Calculated properties

When orthorhombic Mo₄WV (space group Cmmm) is calculated with r2SCAN, the stiffness matrix element C11 is 425 GPa, the stiffness matrix element C12 is 163 GPa, the stiffness matrix element C13 is 219 GPa, the stiffness matrix element C22 is 487 GPa, the stiffness matrix element C23 is 162 GPa and the stiffness matrix element C33 is 426 GPa.
When MgGaON (space group Pca21) is calculated with r2SCAN, the Ga NQCC (absolute value) is 33.6 MHz, the position of the highest-frequency peak in the gallium NQR spectrum is 16.8 MHz, the oxygen electric field gradient (Vzz) is 3.98 ×10²¹ V/m², the electric field gradient asymmetry η at the oxygen nucleus is 0.10, the O NQCC (absolute value) is 2.47 MHz and the position of the highest-frequency peak in the oxygen NQR spectrum is 0.738 MHz.
We ran r2SCAN on Zr3Si (space group P42/n) and found that its elastic shear modulus is 58.7 GPa, its E is 151 GPa, its negative ratio of transverse to axial strain is 0.28, its theoretical density is 6.06 g/cm^3, its bulk modulus −V(∂P/∂V) is 117 GPa and its AU is 0.08.
We ran r2SCAN on tetragonal GaZn₂LiO₄ (space group I-42m) and found that its direction-averaged hole mass mh (harmonic mean) is 0.870 m0.
We ran r²SCAN+D3(BJ) on rhombohedral magnesium telluride (space group R-3m) (-0.5% biaxial strain in the (0001) plane) and found that its lowest zone-center optical phonon frequency (negative if imaginary) is 64.36 cm⁻¹.
We ran r2SCAN on Zr₇₁Ta₁₉Cu₁₀ metallic glass (at.%) (remark: a learned potential made the glass; some cells are partly ordered; not converged) and found that its absolute Seebeck coefficient at 300 K is 2.8 μV/K.
We ran B3LYP on monoclinic Sn₁₂Ge₁₁SeO₄₈ (space group P2/m) and found that its volume per atom is 11.0 Å3/atom.
We ran r2SCAN on Cr2GaC (space group P63/mmc) (at 600 K) and found that its third-order force as a percentage of the second-order force for classical thermal displacements is 20, its four-phonon share of heat-carrying phonon scattering in per cent is 12 and its coherence contribution to lattice thermal conductivity in percent is 2.
When electrons in Mg3CdTe4 (space group P-43m) is calculated with PBEsol on HSE06 bands + SOC, the energy of the highest-frequency phonon mode is 35 meV.
When monoclinic AsSBr (space group P2₁/c) is calculated with r²SCAN+rVV10, the S NQCC (absolute value) is 27.2 MHz, the position of the highest-frequency peak in the sulfur NQR spectrum is 14.5 MHz, the bromine electric field gradient (Vzz) is 47.6 ×10²¹ V/m², the electric field gradient asymmetry η at the bromine nucleus is 0.13, the Br NQCC (absolute value) is 355 MHz and the position of the highest-frequency peak in the bromine NQR spectrum is 178 MHz.
We ran r²SCAN+rVV10 on the hafnium oxide (210) (polar orthorhombic hafnia structure)–palladium (111) interface (remark: this method failed a lab check: a work of adhesion's change between two substrates) and found that its W_sep is 1.49 J m-2, its adhesion energy Wad (capped at twice the metal's surface energy) is 1.49 J m-2 and its wetting angle is 102 deg.
We ran r²SCAN+rVV10 on K3LaEr2S6 (space group C2/m) and found that its electron band mass is 0.61 m0.
When pyrochlore Gd₂Pb₂O₇ is calculated with r2SCAN, the E_f is -2.28 eV atom⁻¹.
We ran r2SCAN on monoclinic MoNbO₂ (space group P2₁/c) and found that its E_f is -1.95 eV atom⁻¹.
We ran r2SCAN on trigonal TiBiSbO₆ (space group P312) and found that its powder SHG coefficient is 2.02 pm/V, its largest nonlinear optical coefficient d with fundamental and second harmonic polarised in the same direction is 2.93 pm/V and its Miller δ is 0.024 pm/V.
We ran r2SCAN on monoclinic Sn₂AlAu₈ (space group C2/m) and found that its plasma energy is 6.05 eV, its Fermi-surface rms average of vF is 8.93 ×10⁵ m/s, its electrical resistivity times electron MFP is 12.6 ×10⁻¹⁶ Ω m², its minimum plasma frequency is 5.29 eV, its Drude plasma energy (maximum over directions) is 6.65 eV and its best-axis ρλ is 10.8 ×10⁻¹⁶ Ω m².
We ran PBEsol on orthorhombic PdCs₂Se₂ (space group Immm) (remark: doubtful) and found that its ε∞ (isotropic average) is 6.692 and its mean long-wavelength refractive index is 2.587.
We ran r²SCAN with HSE06 band edges on fluorine incorporated on the oxygen sublattice in ceria (cerium(IV) oxide) (remark: further charges may be stable) and found that its trap level Et − Ev (+/0) is 3.06 eV and its trap depth Ec − Et (+/0) is 0.45 eV.
When orthorhombic Pt₃V₂ (space group Cmcm) is calculated with AM05, the near-Fermi-level density of states (DOS, window half-width ≈ 0.2 eV) is 1.025 states/eV per atom.
We ran r2SCAN on Li3Ca2Ni3N3 (space group P2/m) (remark: the magnetic order is undecided) and found that its largest atomic magnetic moment is 0.62 μB, its net magnetization is 0.00 T, its abs(P(EF)) is 0.00 % and its energetic preference for ferromagnetism over the lowest-lying alternative ordering is -1 meV per magnetic atom.
We ran r²SCAN+rVV10 on CeSbS (space group P4/nmm) and found that its density of states at the Fermi energy including spin-orbit interaction is 0.15 per eV per atom.
We ran r²SCAN+rVV10 with HSE06 band edges on zirconia (110) (Fm-3m) grown on magnesium boron nitride (10-10) (P6₃/mmc) and found that its valence band offset (ZrO₂ relative to Mg₃BN₃) is -1.85 eV and its conduction band offset (ZrO₂ relative to Mg₃BN₃) is 0.56 eV.
We ran r²SCAN+rVV10 with HSE06 band edges on orthorhombic ZnCd₂Te₂Se (space group Cmc2₁) and found that its p-type pinning energy E_pin(p) − E_VBM is -0.34 eV and its n-type doping limit (E_CBM − EF) is -0.21 eV.
When Zn vacancy in Sr2Zn2O2SeS (space group P3m1) (site 1c at 2/3 1/3 0.26, in the growth that favours it most) is calculated with r²SCAN with HSE06 band edges, the defect formation energy at the valence band maximum (q = -2) is 5.16 eV.